{"compound": "SrMg6Zn2", "space_group": "P4/mmm", "method": "r²SCAN", "wavelength of the reflectance dip [nm]": 670, "reflectance at the dip [%]": 76}